DFT results

Formula  Space group  Method  Remark  Net magnetic moment [μB/formula unit]
Al4Sb3N  P-43m, #215  DFT-r2SCAN  -  0.00
K3Sc7Zr3Se15  Cm, #8  DFT-PBEsol  -  0.00
GaGe6Te8  R-3, #148  r²SCAN+rVV10  -  0.00
FePd5  Cmmm, #65  DFT-r2SCAN  -  5.26
Lu2MnCo2  Immm, #71  DFT-PBEsol  other calculations of this phase find no net moment  2.53
PtAl2Cl2  P-3m1, #164  r²SCAN+rVV10  -  0.00
Ca12Pt7  Im-3  DFT-r2SCAN  -  1.47
MAX-phase Ti2GaC  -  DFT-r2SCAN  -  0.00
ZnCo2MnO4  Amm2  r²SCAN+U  -  0.00
HfW2O8 (hafnium tungstate)  C2/c, #15  DFT-HSE06  -  0.00
W3MoSe4S4  P-6m2  r²SCAN+D4  -  0.00
Li10MnVO7  P3m1, #156  r²SCAN+U  -  0.00
ThTiO4  I41/amd  DFT-r2SCAN  -  0.00
La6C3F2  C2/m, #12  DFT-r2SCAN  -  1.25
CrC  Fm-3m  DFT-PBEsol  -  0.00
Ca2PbSnTe4  P4/mmm, #123  r²SCAN+rVV10  -  0.00